DFT results

With PBEsol, we obtain for Ba3ZrTi2O9 [Amm2, orthorhombic] a unit cell volume of 396.9 Å³ and a number of atoms in the cell of 30. With r2SCAN, we obtain for Hg3SSeTe [P3m1] a unit cell volume (Z = 1) of 183.0 Å³.